compound  space group  theory  result
Rb2Ac2ZrS6  C2/m  r2SCAN+rVV10  electron density of states mass 0.95 m_e; effective density of conduction states at 300 K 2.3e+19 per cm³; distance to the next conduction band 0.23 eV; hole mass 3.8 m_e; hole density of states mass 6.9 m_e; effective density of valence states at 300 K 4.5e+20 per cm³
monoclinic Fe3OF7  Cc  r2SCAN+U  electron density of states mass 28 m_e; effective density of conduction states at 300 K 3.6e+21 per cm³; distance to the next conduction band of its spin 0.05 eV; hole mass 8.4 m_e; hole density of states mass 7.3 m_e; effective density of valence states at 300 K 4.9e+20 per cm³
Ba2PoO4  I4/mmm  r²SCAN  electron density of states mass 0.32 m_e; effective density of conduction states at 300 K 4.6e+18 per cm³; distance to the next conduction band 0.46 eV; hole mass 0.14 m_e; hole density of states mass 0.67 m_e; effective density of valence states at 300 K 1.4e+19 per cm³
orthorhombic Mg3SeS2  Immm  r²SCAN  electron density of states mass 0.69 m_e; effective density of conduction states at 300 K 1.4e+19 per cm³; distance to the next conduction band 1.52 eV; hole mass 0.74 m_e; hole density of states mass 2.8 m_e; effective density of valence states at 300 K 1.2e+20 per cm³
orthorhombic NdP5O14  Pmna  r²SCAN  electron density of states mass 0.57 m_e; effective density of conduction states at 300 K 1.1e+19 per cm³; distance to the next conduction band 0.33 eV; hole mass 26 m_e; hole density of states mass 11 m_e; effective density of valence states at 300 K 9.2e+20 per cm³
cubic TiSiO4  F-43m  r²SCAN  electron density of states mass 8.5 m_e; effective density of conduction states at 300 K 6.2e+20 per cm³; distance to the next conduction band 0.40 eV; hole mass 1.9 m_e; hole density of states mass 11 m_e; effective density of valence states at 300 K 9.6e+20 per cm³
hexagonal MnDyO3  P6_3cm  r2SCAN+U  electron density of states mass 0.99 m_e; effective density of conduction states at 300 K 2.5e+19 per cm³; distance to the next conduction band of its spin 0.00 eV; distance to the conduction bottom of the other spin 0.61 eV; hole mass 6.4 m_e; hole density of states mass 5.7 m_e
C10H10Cl2N2  P-1  r2SCAN+rVV10  electron density of states mass 8.9 m_e; effective density of conduction states at 300 K 6.7e+20 per cm³; distance to the next conduction band 0.02 eV; hole mass 9.0 m_e; hole density of states mass 11 m_e; effective density of valence states at 300 K 9.1e+20 per cm³
orthorhombic MgSrBaAsP  Cmc2_1  r2SCAN+rVV10  electron density of states mass 0.62 m_e; effective density of conduction states at 300 K 1.2e+19 per cm³; distance to the next conduction band 0.55 eV; hole mass 0.72 m_e; hole density of states mass 0.93 m_e; effective density of valence states at 300 K 2.2e+19 per cm³
triclinic C12H8BrClN2O4  P-1  r2SCAN+rVV10  electron density of states mass 4.5 m_e; effective density of conduction states at 300 K 2.4e+20 per cm³; distance to the next conduction band 0.10 eV; hole mass 6.9 m_e; hole density of states mass 6.8 m_e; effective density of valence states at 300 K 4.5e+20 per cm³
triclinic GaCsCl3  P-1  r2SCAN+rVV10  electron density of states mass 2.4 m_e; effective density of conduction states at 300 K 9.2e+19 per cm³; distance to the next conduction band 0.69 eV; hole mass 2.4 m_e; hole density of states mass 3.2 m_e; effective density of valence states at 300 K 1.4e+20 per cm³
trigonal AgSbTeO6  P-31c  r²SCAN  electron density of states mass 0.35 m_e; effective density of conduction states at 300 K 5.2e+18 per cm³; distance to the next conduction band 0.98 eV; hole mass 1.8 m_e; hole density of states mass 12 m_e; effective density of valence states at 300 K 1e+21 per cm³
trigonal BaGe4O9  P321  r²SCAN  electron density of states mass 0.39 m_e; effective density of conduction states at 300 K 6e+18 per cm³; distance to the next conduction band 1.57 eV; hole mass 4.9 m_e; hole density of states mass 12 m_e; effective density of valence states at 300 K 1e+21 per cm³
Pd2AuF8  C2/m  r²SCAN  electron density of states mass 6.0 m_e; effective density of conduction states at 300 K 3.7e+20 per cm³; distance to the next conduction band of its spin 0.02 eV; hole mass 2.4 m_e; hole density of states mass 5.3 m_e; effective density of valence states at 300 K 3e+20 per cm³
rhombohedral Cs2B12Cl12  R-3  r²SCAN  electron density of states mass 1.0 m_e; effective density of conduction states at 300 K 2.6e+19 per cm³; distance to the next conduction band 0.36 eV; hole mass 49 m_e; hole density of states mass 11 m_e; effective density of valence states at 300 K 9.3e+20 per cm³
PbTi(BO3)2  R-3  r²SCAN  electron density of states mass 5.7 m_e; effective density of conduction states at 300 K 3.4e+20 per cm³; distance to the next conduction band 0.06 eV; hole mass 2.7 m_e; hole density of states mass 7.3 m_e; effective density of valence states at 300 K 4.9e+20 per cm³
CdIn2SnBr6  P4mm  r2SCAN+rVV10  electron density of states mass 0.70 m_e; effective density of conduction states at 300 K 1.5e+19 per cm³; distance to the next conduction band 1.36 eV; hole mass 0.37 m_e; hole density of states mass 0.42 m_e; effective density of valence states at 300 K 6.7e+18 per cm³
monoclinic PuK3Sb2Te6  C2/m  r2SCAN+rVV10  electron density of states mass 10 m_e; effective density of conduction states at 300 K 7.9e+20 per cm³; distance to the next conduction band of its spin 0.00 eV; hole mass 19 m_e; hole density of states mass 13 m_e; effective density of valence states at 300 K 1.2e+21 per cm³
orthorhombic Pm2O5C  Cmcm  r²SCAN  electron density of states mass 1.8 m_e; effective density of conduction states at 300 K 5.8e+19 per cm³; distance to the next conduction band 0.00 eV; hole mass 1.8 m_e; hole density of states mass 3.1 m_e; effective density of valence states at 300 K 1.4e+20 per cm³
monoclinic SrPdSe2O6  C2/c  r²SCAN  electron density of states mass 15 m_e; effective density of conduction states at 300 K 1.5e+21 per cm³; distance to the next conduction band 0.00 eV; hole mass 2.0 m_e; hole density of states mass 2.0 m_e; effective density of valence states at 300 K 7.3e+19 per cm³
monoclinic BiAg4F7  C2/m  r2SCAN+rVV10  electron density of states mass 1.3 m_e; effective density of conduction states at 300 K 3.8e+19 per cm³; distance to the next conduction band 1.09 eV; hole mass 4.0 m_e; hole density of states mass 7.0 m_e; effective density of valence states at 300 K 4.6e+20 per cm³
Y2Mo2O7  I41/a  r2SCAN+U  electron density of states mass 1.1 m_e; effective density of conduction states at 300 K 3.1e+19 per cm³; distance to the next conduction band of its spin 0.40 eV; distance to the conduction bottom of the other spin 1.27 eV; hole mass 1.9 m_e; hole density of states mass 3.7 m_e
RbO3  P21/c  r²SCAN  electron density of states mass 20 m_e; effective density of conduction states at 300 K 2.3e+21 per cm³; distance to the next conduction band of its spin 0.00 eV; hole mass 13 m_e; hole density of states mass 14 m_e; effective density of valence states at 300 K 1.3e+21 per cm³
CsC2AsH6Se2  C2/c  r²SCAN  electron density of states mass 0.71 m_e; effective density of conduction states at 300 K 1.5e+19 per cm³; distance to the next conduction band 0.29 eV; hole mass 2.4 m_e; hole density of states mass 2.9 m_e; effective density of valence states at 300 K 1.2e+20 per cm³